Calculated properties

Within HSE06, orthorhombic SrHfO3(100) surface in Pnma, orthorhombic (2 O termination above SrO, from the bulk band edges) is found to have an E_vac − E_CBM of 1.45 eV.